{"formula": "LiCN5H2", "sg": "P21/c", "xc": "r2SCAN+rVV10", "calculated density [g/cc]": 1.82, "energy relative to competing phases [meV/atom]": 122, "E_coh [eV/atom]": 4.45}